First-principles data

rhombohedral CaPS₃ (R3̄), +4.5% [11̄00] uniaxial strain | PET-OMat-S+D3(BJ) (machine-learned potential) | volume 23 Å³ per atom
Co₂FeAl (111) on a tungsten diselenide (0001) substrate | r2SCAN+rVV10 (remark: this method failed a lab check: work of separation) | work of separation 1.16 J/m²
platinum silicide (100) on a terbium monotelluride (100) substrate, lattice match 2 | r2SCAN+rVV10 | work of separation 2.07 J/m² | shortest distance across 2.68 Å | contact potential 1.82 eV
monoclinic PtSnSe₄ (P2/m) | r2SCAN+rVV10 | mean phonon frequency (Pt) 144 cm-1 | mean phonon frequency (Sn) 138 cm-1 | mean phonon frequency (Se) 161 cm-1
orthorhombic EuZnGeS₄ (Fddd) | r²SCAN | band centre from the Fermi level (filled shells, Ge 4s) -11.48 eV | electrons per atom (filled shells, Ge 4p) 2.1 | electrons per atom (filled shells, S 3p) 4.7 | band centre from the Fermi level (filled shells, S 3p) -4.01 eV
hexagonal Ba₂CuZn (P6₃/mmc) | r2SCAN+rVV10 | shear modulus 4.5 GPa | Young's modulus 12.4 GPa | Poisson ratio 0.37 | density 4.54 g/cm³ | hydrostatic bulk modulus 15.0 GPa | universal anisotropy index 1.1
orthorhombic Ca₂Pd₂Si (Immm) | SG4 (remark: doubtful: it includes the strain energy of another functional's geometry) | formation energy -0.7 eV per atom
ZrNi2Zn3 (P6/mmm) | r²SCAN | elastic constant (C11) 233 GPa | elastic constant (C12) 111 GPa | elastic constant (C13) 96.9 GPa | elastic constant (C33) 260 GPa | elastic constant (C44) 68.7 GPa